* Cs2RbI3 (P-3m1): MACE-MPA-0 (machine-learned potential) minimum optical phonon frequency ω_min at the Γ point (imaginary modes negative) 30.60 cm⁻¹
* ZnIn4Al2SiP8 (P2): DFT (r2SCAN) ε∞ (r2SCAN) 9.07
* YAc2MoO6 (P21/c): hybrid DFT (HSE06) calculated bandgap energy 3.08 eV
* Ni2CoSi (P21/m): DFT (r2SCAN) Co-site Vzz 2.71 ×10²¹ V/m², electric field gradient asymmetry η at the cobalt nucleus 0.23, Co quadrupolar coupling constant CQ (absolute value) 27.5 MHz, maximum cobalt nuclear quadrupole resonance (NQR) frequency 5.86 MHz, Si-site Vzz 2.70 ×10²¹ V/m², electric field gradient asymmetry η at the silicon nucleus 0.96